Simulation summary

r²SCAN gives Ti2GeN [P63/mmc] a resistivity times mean free path of 10.4 10⁻¹⁶ Ω m², a resistivity times mean free path, along the best axis of 8.4 10⁻¹⁶ Ω m², a resistivity times mean free path, along the worst axis of 19.8 10⁻¹⁶ Ω m² and a spin polarisation of the current, negative for the minority spin of 0.00 %.